Calculated properties

| crystal | space group | method | remark | magnetic moment [μB per formula unit] |
|---|---|---|---|---|
| titanium vanadium oxide (TiV3O) | No. 129 | r²SCAN | - | 0.00 |
| scheelite-type LuAsO4 | - | r²SCAN+rVV10 | - | 0.00 |
| barium nickel zinc chloride (BaNiZnCl6) | No. 149 | r²SCAN | another spin order may be lower | 2.00 |
| intermetallic LuAuAl | No. 62 | r²SCAN | - | 0.00 |
| Fe3GaO6 | R3 | PBE | - | 5.0 |
| intermetallic ThPt2 | No. 62 | PBE | - | 0.00 |
| D022 Al3V | - | r²SCANh | - | 0.00 |
| zirconium chloride (ZrCl3) | No. 193 | HSE06+D3 | in its own antiferromagnetic order | 0.00 |
| CuCoBrCl3 | P1 | r²SCAN+U+rVV10 | - | 4.00 |
| BeTe4SeO10F4 | Pm | HSE06+D3 | - | 0.00 |
| tantalum selenide (Ta2Se) | No. 129 | optB86b-vdW | - | 0.00 |
| La8Ni2Ir | C2/m | r²SCAN | - | 0.92 |
| In2MoO6 | P42/mnm | r²SCANh | - | 0.00 |
| intermetallic Sc3Ti3In2 | No. 38 | BEEF-vdW | another spin order may be lower | 2.29 |
| lithium iridium selenide (LiIrSe2) | No. 164 | r²SCAN | - | 0.00 |
| Co4ZnPb | P-6m2 | PBE | another spin order may be lower | 5.29 |
| chromium platinum phosphide (CrPt5P) | No. 123 | r²SCAN | - | 3.43 |
| ruthenium silicide (Ru2Si) | No. 194 | PBE | another spin order may be lower | 0.62 |
| cobalt platinum telluride (CoPt2Te4) | No. 12 | r²SCAN+rVV10 | the magnetic order is undecided | 0.00 |
| Cu3SbS3 | No. 161 | r²SCAN | - | 0.00 |
| CsFeHfS3 | P-1 | r²SCAN | - | 0.00 |
| cobalt ruthenium oxide (CoRuO3) | No. 2 | r²SCAN+U | - | 1.0 |
| Ni16V6Si7 G-phase | - | r²SCAN | - | 3.50 |
| PrPt6B2 | P6/mmm | r²SCAN+rVV10 | 4f moments left out | 0.00 |